Task: estimate the PET-OMat-S (machine-learned potential) result for Cl4ORbV (No. 5) (remark: doubtful: it relaxed to a cell whose proportions differ from the given one's by over 8%).
Answer: unit cell volume (Z = 2) 416.8 Å³